Simulation summary

Q: What does r2SCAN+rVV10 give for Mg2Sb2Y in P-3m1, No. 164?
A: The interband part of Im ε(ω) at a photon energy of 3 eV is 9.8 and the interband part of Im ε(ω) at a photon energy of 5 eV is 11.

Task: estimate the DFT (r2SCAN) result for AsNiSc in P63mc, No. 186.
Answer: interband part of Im ε(ω) at a photon energy of 3 eV 15 and interband part of Im ε(ω) at a photon energy of 5 eV 9.4

Q: What does DFT (r2SCAN) give for BaNiSr3 in Pm-3m, No. 221?
A: The interband part of Im ε(ω) at a photon energy of 0.5 eV is 34, the interband part of Im ε(ω) at a photon energy of 0.75 eV is 24, the interband part of Im ε(ω) at a photon energy of 1 eV is 22, the interband part of Im ε(ω) at a photon energy of 1.25 eV is 19, the interband part of Im ε(ω) at a photon energy of 1.5 eV is 15 and the interband part of Im ε(ω) at a photon energy of 2 eV is 9.1.

Task: estimate the DFT (r2SCAN) result for Cu6Mg6Y in Immm, No. 71.
Answer: interband part of Im ε(ω) at a photon energy of 3 eV 9.8 and interband part of Im ε(ω) at a photon energy of 5 eV 4.0

Q: What does DFT (r2SCAN) give for Y2AuGa8 in P4/mmm?
A: The interband part of Im ε(ω) at a photon energy of 0.5 eV is 130, the interband part of Im ε(ω) at a photon energy of 0.75 eV is 69, the interband part of Im ε(ω) at a photon energy of 1 eV is 44, the interband part of Im ε(ω) at a photon energy of 1.25 eV is 36, the interband part of Im ε(ω) at a photon energy of 1.5 eV is 32 and the interband part of Im ε(ω) at a photon energy of 2 eV is 31.

Q: What does DFT (r2SCAN) give for Y3Pd7Ag2 in R-3m?
A: The interband part of Im ε(ω) at a photon energy of 0.5 eV is 87, the interband part of Im ε(ω) at a photon energy of 0.75 eV is 57, the interband part of Im ε(ω) at a photon energy of 1 eV is 43, the interband part of Im ε(ω) at a photon energy of 1.25 eV is 34, the interband part of Im ε(ω) at a photon energy of 1.5 eV is 29 and the interband part of Im ε(ω) at a photon energy of 2 eV is 20.

Q: What does DFT (r2SCAN) give for MgY7 in Fm-3m, No. 225?
A: The interband part of Im ε(ω) at a photon energy of 3 eV is 8.6 and the interband part of Im ε(ω) at a photon energy of 5 eV is 2.8.

Q: What does DFT (r2SCAN) give for BaNa3O8 in I4/mmm, No. 139?
A: The interband part of Im ε(ω) at a photon energy of 0.5 eV is 16, the interband part of Im ε(ω) at a photon energy of 0.75 eV is 5.3, the interband part of Im ε(ω) at a photon energy of 1 eV is 0.88, the interband part of Im ε(ω) at a photon energy of 1.25 eV is 0.07, the interband part of Im ε(ω) at a photon energy of 1.5 eV is 0.00 and the interband part of Im ε(ω) at a photon energy of 2 eV is 0.00.